First-principles data

Q: What does r2SCAN meta-GGA give for SrTaO3 (space group I4/mcm, no. 140)?
A: The conventional cell volume (Z = 4) is 262.7 Å³.

Task: estimate the GAM result for barium metatitanate (space group C222_1, no. 20).
Answer: unit-cell volume (60 atoms) 854.0 Å³

Q: What does r2SCAN+rVV10 give for strontium diiodide (space group Pbca, no. 61)?
A: The conventional cell volume is 988.6 Å³ and the number of atoms in the cell is 24.

Task: estimate the DFT (PBEsol) result for Ca2Cu2AsSb (space group Pmma).
Answer: conventional cell volume 252.9 Å³ and number of formula units Z 2

Q: What does r2SCAN meta-GGA give for Al2B3O6N (space group P63mc)?
A: The volume of the conventional unit cell is 201.8 Å³, the number of atoms in the cell is 24 and the volume per atom is 8.410 Å³.

Task: estimate the r2SCAN+rVV10 result for Ga2Si4O11 (space group P1).
Answer: cell volume V (17 atoms) 222.7 Å³

Q: What does optB86b-vdW give for hcp gold?
A: The cell volume V (2 atoms) is 35.06 Å³.

Q: What does DFT (PBEsol) give for Ca2Th3Ge3 (space group P6_3/mcm, no. 193)?
A: The unit cell volume (16 atoms) is 416.6 Å³ and the volume per atom is 26.04 Å³.

Q: What does r2SCAN+U give for SrV2F6 (space group P-31m, no. 162)?
A: The unit cell volume (9 atoms) is 133.4 Å³.

Task: estimate the r2SCAN+D3(BJ) result for CaZrO3 (space group R-3).
Answer: unit-cell volume (hexagonal axes, 30 atoms) 405.7 Å³

Q: What does PW91 give for Hg2AlIn3Se8 (space group C2, no. 5)?
A: The volume of the conventional unit cell is 821.7 Å³ and the number of formula units Z is 2.

Task: estimate the GFN1-xTB (tight binding) result for TaSi3C4 (space group P3m1, no. 156).
Answer: unit cell volume 95.43 Å³ and number of atoms in the cell 8

Q: What does DFT-LDA give for aluminium tetraoxycarbide (space group Cmc2_1, no. 36)?
A: The conventional cell volume is 441.2 Å³ and the number of atoms in the cell is 36.

Q: What does r2SCAN meta-GGA give for LaYTl2Te2S2 (space group P2/m, no. 10)?
A: The cell volume is 263.7 Å³ and the number of formula units Z is 1.

Task: estimate the r2SCAN meta-GGA result for RbTiTe2 (space group C2/m, no. 12).
Answer: volume of the unit cell (Z = 4) 658.7 Å³

Q: What does HSE06 hybrid DFT give for Mg2HgS2Te (space group Cmc2_1, no. 36)?
A: The cell volume V is 639.5 Å³, the number of atoms in the cell is 24 and the volume per atom is 26.65 Å³.

Q: What does r2SCAN meta-GGA give for sodium bismuth disulfide (space group P4_12_12, no. 92)?
A: The cell volume (16 atoms) is 386.6 Å³.

Q: What does DFT (PBEsol) give for Ba2Mg2Al (space group C2/m, no. 12)?
A: The volume of the unit cell is 338.2 Å³ and the number of atoms in the cell is 10.

Q: What does r2SCAN meta-GGA give for Y4SbTe3 (space group Pm-3m, no. 221)?
A: The unit cell volume is 234.9 Å³ and the number of atoms in the cell is 8.

Task: estimate the DFT (PBE) result for TiNbAlC (space group P-6m2, no. 187).
Answer: cell volume (Z = 2) 113.9 Å³

Task: estimate the DFT (PBE) result for ScBN2 (space group Pmmn, no. 59).
Answer: volume of the conventional unit cell (8 atoms) 78.28 Å³

Task: estimate the rev-vdW-DF2 result for SrZnOS (space group R3m).
Answer: unit cell volume (hexagonal axes) 233.6 Å³ and number of formula units Z 3

Task: estimate the r2SCAN+U result for manganic fluoride (space group I4_1/a, no. 88).
Answer: cell volume V (32 atoms) 561.0 Å³

Task: estimate the r2SCAN meta-GGA result for NiRuCuGe (space group F-43m).
Answer: cell volume V 196.2 Å³ and number of formula units Z 4

Q: What does r2SCAN meta-GGA give for Nb5MnIr4 (space group P4/mmm, no. 123)?
A: The conventional cell volume is 155.7 Å³ and the number of atoms in the cell is 10.

Q: What does RPBE give for gallium chloride (space group C2/m, no. 12) (remark: it relaxed far from the starting structure)?
A: The volume of the unit cell is 741.1 Å³ and the number of atoms in the cell is 16.

Task: estimate the B3LYP result for LaRu4P12 (space group Im-3, no. 204).
Answer: unit cell volume (Z = 2) 544.3 Å³ and volume per atom 16.01 Å³

Task: estimate the r2SCAN+rVV10 result for tolovkite (IrSbS) (space group P2_13, no. 198).
Answer: unit cell volume (Z = 4) 221.8 Å³

Task: estimate the MACE-MPA-0+D3(BJ) (machine-learned potential) result for SnSiO4 (space group P-3m1, no. 164).
Answer: unit-cell volume (12 atoms) 265.0 Å³

Q: What does r2SCAN meta-GGA give for La2GdYO6 (space group Pm, no. 6)?
A: The cell volume (10 atoms) is 151.2 Å³.

Q: What does DFT (PBEsol) give for Al2B2N2SbAs (space group Cm)?
A: The conventional cell volume is 213.3 Å³ and the number of atoms in the cell is 16.

Q: What does r2SCAN meta-GGA give for La3Mg7In4 (space group Immm, no. 71)?
A: The unit-cell volume is 743.7 Å³, the number of atoms in the cell is 28 and the volume per atom is 26.56 Å³.